Task: estimate the r2SCAN result for InPtRhZr (F4̄3m).
Answer: energy above hull 67 meV/atom, cohesive energy 5.64 eV/atom, states at Fermi level 0.56 per eV per atom, unenhanced Sommerfeld coefficient 5.28 mJ/(mol K²), density 11.95 g/cm³ and formation energy with spin-orbit coupling -0.830 eV/atom

Q: What does r2SCAN give for AlCuNi₄ (P1̄)?
A: The energy above hull is 82 meV/atom, the cohesive energy is 4.55 eV/atom, the states at Fermi level is 0.80 per eV per atom, the unenhanced Sommerfeld coefficient is 11.28 mJ/(mol K²) and the density is 8.18 g/cm³.

Q: What does r2SCAN, harmonic, at constant volume give for Ni₁₃Pd₂ (P1̄)?
A: The harmonic heat capacity at 298 K by r2SCAN is 348 J/(mol K).

Task: estimate the r2SCAN result for Ag₂Ca₃Ni₇ (R3̄m).
Answer: energy above hull 73 meV/atom, cohesive energy 3.79 eV/atom, states at Fermi level 0.65 per eV per atom, unenhanced Sommerfeld coefficient 18.2 mJ/(mol K²) and density 6.68 g/cm³

Task: estimate the PBEsol+DMFT result for LaNiSi₂ (R3̄m).
Answer: electronic heat capacity coefficient γ 3.640 mJ/(mol K²)

Task: estimate the r2SCAN result for BaGe₂YZn₂ (P3̄m1).
Answer: energy above hull 27 meV/atom, cohesive energy 3.47 eV/atom, states at Fermi level 0.61 per eV per atom, unenhanced Sommerfeld coefficient 8.64 mJ/(mol K²) and density 5.88 g/cm³

Task: estimate the r2SCAN result for AuGe (Fddd).
Answer: energy above hull 140 meV/atom, cohesive energy 3.51 eV/atom, states at Fermi level 0.42 per eV per atom, unenhanced Sommerfeld coefficient 1.96 mJ/(mol K²), density 11.79 g/cm³ and formation energy with spin-orbit coupling 0.131 eV/atom

Q: What does r2SCAN give for C₂Na₃O₆ (Pnnm)?
A: The energy above hull is 37 meV/atom, the cohesive energy is 4.92 eV/atom, the states at Fermi level is 0.46 per eV per atom, the unenhanced Sommerfeld coefficient is 12.0 mJ/(mol K²) and the density is 2.33 g/cm³.